Crystal	Space group	Theory	Remark	Energy relative to the Fm-3m order [meV/atom]
Al1 Ir2 Zn1	No. 131	LDA	doubtful: it includes the strain energy of another functional's geometry	2.962